crystal	symmetry	case	theory	remark	result
aluminum orthovanadate (AlVO4)	C2/m, no. 12	-	HSE06	-	high-frequency dielectric constant 4.34; index of refraction (n) 2.08; optical anisotropy Δn 0.234; optical reflectivity at photon energies below Eg 0.123; electronic contribution to the polarizability 8.01 Å³ per formula unit
RhTe(10-10) on NbIr3(110)	-	-	r2SCAN+rVV10	-	work of separation 3.00 J m⁻²; shortest nearest-neighbour distance across the interface 2.79 angstrom; contact potential Vc 0.18 eV
orthorhombic yttrium cobaltite	-	N at the O position (N(O)), 8d: 0.2, 0.55, 0.69	r2SCAN with HSE06 band edges	-	lattice relaxation energy for hole capture by the -1 charge state 0.35 eV; mean phonon energy of the q → q + 1 hole-capture transition with q = -1 42 meV; lower bound on the HR factor for hole capture at charge -1 8.3; classical nonradiative hole-trapping barrier (defect charge -1 before capture) 3.66 eV; emission peak energy for radiative hole capture in charge state -1 2.27 eV; full width at half maximum of the emission band at 300 K for hole capture at charge -1 0.35 eV
Cu9GaAl2	P4/mmm, no. 123	-	r²SCAN	-	G 45.5 GPa; Young's modulus 124 GPa; Poisson ratio (ν) 0.36; D_calc 7.96 g/cc; B 150 GPa; universal anisotropic index 6.1
Ba3Au2Al9	Immm, no. 71	-	r²SCAN	-	imaginary part of the interband dielectric function at 0.5 eV 53; imaginary part of the interband dielectric function at 0.75 eV 46; imaginary part of the interband dielectric function at 1 eV 30; imaginary part of the interband dielectric function at 1.25 eV 27; imaginary part of the interband dielectric function at 1.5 eV 25; imaginary part of the interband dielectric function at 2 eV 25
Mn2CoGe	F-43m	-3% biaxial strain in the (001) plane	r²SCAN	doubtful: two programs disagree under PBEsol	density of states within about 0.2 eV of the Fermi energy 0.489 states/eV per atom; spin polarization near EF -22.24 %; E_strained − E_unstrained 0.222 meV per atom; mean in-plane stress (negative in compression) -0.060 GPa
HfSn2PtSe8	P3m1, no. 156	Ga at the Sn position (Ga(Sn)) (site 1 of 2), site fraction 1/6	HSE06+D3(BJ)	doubtful: it includes the strain energy of another functional's geometry	substitution energy E_sub 0.62 eV
beta-strontium cyanamide	R-3m, no. 166	at p = 6 GPa	PBEsol	-	volumetric change -8.012 %
LiAl2VN4	Pmn21	-	r2SCAN, at 0 K, by one route	-	Psp 131.6 μC cm⁻²
ordered Sn0.75Ge0.25O2	Immm, no. 71	Al at the Ge position (Al(Ge))	r2SCAN with HSE06 band edges	further charges may be stable	(0/-1) defect level above the top of the valence band 0.86 eV; (0/-1) defect level below the bottom of the conduction band 2.02 eV
TiMnCo4Pb2	P4/nmm, no. 129	-	r²SCAN	doubtful: it includes the strain energy of another functional's geometry	formation energy from the elements 0.06 eV/atom
NaCr(SO4)2	P-3	-	r2SCAN+U	-	atomic volume 12.0 A^3/atom
FeRhSi	P4/nmm, no. 129	-	r²SCAN	-	resistivity × MFP, worst axis 105 ×10⁻¹⁶ Ω m²
Nb5Co2	I4/mmm	-	r²SCAN	-	atomic volume 15.8 A^3/atom
63SiO2–37MgO glass (mol%)	-	-	r2SCAN+rVV10	a learned potential made the glass	Cahill–Pohl κ_min at 300 K 1.2 W/(m K); Cahill-Pohl minimum thermal conductivity at high temperature 1.4 W/(m K); longitudinal sound velocity 6.36 km s⁻¹; shear wave speed 3.62 km s⁻¹
zircon-type scandium arsenate	I41/amd, no. 141	Si at the As position (Si(As))	r2SCAN with HSE06 band edges	further charges may be stable	zero-phonon line energy E_ZPL for capture of an electron by the defect with charge 0 4.59 eV; relaxation energy E_rel (electron capture, initial charge 0) 1.18 eV; mean phonon energy ħω for electron capture at q = 0 66 meV; lower limit on the Huang–Rhys factor for electron capture by a center of charge 0 17.9; classical barrier for nonradiative electron capture in the 0 charge state 2.45 eV; luminescence peak if a centre of charge 0 captures an electron radiatively 3.41 eV